Calculated properties

formula	space group	theory	remark	result
tetragonal UIrSi3	I4mm, No. 107	PBEsol	-	cell volume 164.8 Å³; number of formula units Z 2
CaIn2Se4	I422	PBEsol	-	cell volume 373.7 Å³; number of formula units Z 2
rhombohedral PbZn3S3Te	R3m, No. 160	r2SCAN	-	cell volume (hexagonal axes, Z = 3) 582.0 Å³; volume per atom 24.25 Å³
wurtzite MgS	-	r2SCAN	-	cell volume 90.73 Å³; number of formula units Z 2; volume per atom 22.68 Å³
tetragonal NiCuAl	I4mm, No. 107	PBE	-	cell volume (6 atoms) 73.43 Å³; volume per atom 12.24 Å³
hexagonal Ni2Ge	P63/mmc, No. 194	LDA	-	cell volume (Z = 2) 66.18 Å³
tetragonal Hf4VGa3	I4/mcm, No. 140	SevenNet-0 (machine-learned potential)	-	cell volume 587.7 Å³; number of formula units Z 4
monoclinic Ti3CN2	Cm, No. 8	SOGGA11	-	cell volume (12 atoms) 122.4 Å³
trigonal Zn4SSeTe2	P3m1, No. 156	PBEsol	-	cell volume 193.4 Å³; number of formula units Z 1
trigonal YAl2Si2	P-3m1, No. 164	SevenNet-0 (machine-learned potential)	-	cell volume 101.0 Å³; number of formula units Z 1
trigonal Cd2AsI	P3m1, No. 156	LDA	-	cell volume (Z = 1) 124.4 Å³
monoclinic Y4Si3Ge	Cm, No. 8	r2SCAN	-	cell volume 351.5 Å³; number of formula units Z 2; volume per atom 21.97 Å³
HfSi6C7	Imm2	GFN1-xTB (tight binding)	-	cell volume 333.1 Å³; number of atoms in the cell 28
monoclinic Ba2SO5	C2/m, No. 12	SevenNet-l3i5 (machine-learned potential)	-	cell volume (Z = 4) 592.8 Å³
rhombohedral YLuSc2O6	R3, No. 146	SevenNet-0 (machine-learned potential)	-	cell volume (hexagonal axes) 408.4 Å³; number of formula units Z 3; volume per atom 13.61 Å³
triclinic Lu4S3Cl6	P1, No. 1	PBE	-	cell volume (Z = 1) 392.3 Å³; volume per atom 30.18 Å³
triclinic Ca5Ag12CdTe12	P-1, No. 2	HSEsol	-	cell volume 1589 Å³; number of atoms in the cell 60; volume per atom 26.49 Å³
SrPbHgO2ICl	Cm	HISS+SOC	-	cell volume (14 atoms) 346.6 Å³
tetragonal Al2AsN	P-4m2, No. 115	SevenNet-l3i5 (machine-learned potential)	doubtful: it relaxed to a cell whose proportions differ from the given one's by over 8%	cell volume (4 atoms) 63.63 Å³
orthorhombic V5Ge	Cmmm, No. 65	r2SCAN	-	cell volume (Z = 2) 159.9 Å³
trigonal Pt2Ag	P-3m1, No. 164	AM05	-	cell volume 46.02 Å³; number of formula units Z 1
TaTi2Al6	C222	EAM (force field)	-	cell volume 319.4 Å³; number of atoms in the cell 18
monoclinic La8AsP2NS3	C2/m, No. 12	r2SCAN	-	cell volume 831.1 Å³; number of formula units Z 2; volume per atom 27.70 Å³
tetragonal Ba2SrSc	P4mm, No. 99	OFR2	-	cell volume (Z = 1) 190.0 Å³